{"formula": "ordered Hf0.5Zr0.5Si2", "sg": "Amm2", "xc": "r²SCAN", "nearest neighbours (Si–Si) [Å]": 2.39, "nearest neighbours (Hf–Si) [Å]": 2.70, "nearest neighbours (Zr–Si) [Å]": 2.72}
{"formula": "Ba5(BO3)3Cl", "sg": "C2221", "xc": "r²SCAN", "shear modulus [GPa]": 23.7, "Young's modulus [GPa]": 63.7, "Poisson ratio": 0.34, "density [g/cm³]": 4.82, "hydrostatic bulk modulus [GPa]": 67.0, "universal anisotropy index": 0.29}
{"formula": "Pd3Se", "sg": "Cmcm", "xc": "r²SCAN", "shear modulus [GPa]": 29.6, "Young's modulus [GPa]": 81.7, "Poisson ratio": 0.38, "density [g/cm³]": 9.93, "hydrostatic bulk modulus [GPa]": 88.3, "universal anisotropy index": 2.3}
{"formula": "C12H10Cl2CdN2O4", "sg": "P-1", "xc": "HSE06+D3(BJ)", "remark": "doubtful", "mean electron effective mass [electron masses]": 6.04}
{"formula": "BaZnO2", "sg": "Cmcm", "case": "n-type carriers", "xc": "r²SCAN + SOC", "Seebeck coefficient at 300 K (doping 1e+18 per cm³) [μV/K]": -361, "Seebeck coefficient at 300 K (doping 1e+19 per cm³) [μV/K]": -176, "Seebeck coefficient at 300 K (doping 1e+20 per cm³) [μV/K]": -51}
{"formula": "Cd(HF)(AsF6)2", "sg": "P21/c", "case": "vacancy on the H sublattice", "xc": "r²SCAN with HSE06 band edges", "transition level above valence band (+1/0) [eV]": 0.05, "transition level below conduction band (+1/0) [eV]": 6.94, "transition level above valence band (0/-1) [eV]": 3.40, "transition level below conduction band (0/-1) [eV]": 3.59}
{"formula": "C11H10Br2O3", "sg": "P21", "xc": "r²SCAN+rVV10", "mean Bader basin volume (C) [Å³]": 8.2, "mean Bader basin volume (H) [Å³]": 6.0, "mean Bader basin volume (O) [Å³]": 16.3, "mean Bader basin volume (Br) [Å³]": 32.5}
{"formula": "La4MgIn12", "sg": "Im-3m", "xc": "r²SCAN", "states at the Fermi level per eV per atom of its element (La 5d)": 0.87, "states at the Fermi level per eV per atom of its element (La 4f)": 0.15, "states at the Fermi level per eV per atom of its element (In 5s)": 0.10, "states at the Fermi level per eV per atom of its element (In 5p)": 0.41}
{"formula": "Zr6FeRu5", "sg": "Immm", "xc": "r²SCAN", "formation energy [eV per atom]": -0.60}
{"formula": "MgMnFe2C", "sg": "P4/mmm", "xc": "r²SCAN", "quadrupole coupling size (Mn) [MHz]": 78.4, "highest NQR line (Mn) [MHz]": 23.5, "field gradient Vzz (Fe) [×10²¹ V/m²]": -8.87, "field gradient's asymmetry (Fe)": 0.12, "field gradient Vzz (C) [×10²¹ V/m²]": 0.48, "field gradient's asymmetry (C)": 0.45}
{"formula": "Hf3P2", "sg": "Pnma", "case": "(013) slab, P-terminated, with P and 2 Hf beneath", "xc": "r²SCAN", "outer atoms move out from slab middle (P) [Å]": -0.01}
{"formula": "CsTmMgS3", "sg": "Cmcm", "xc": "r²SCAN+rVV10", "remark": "4f levels left out", "energy above hull [meV/atom]": 37, "density [g/cm³]": 4.29}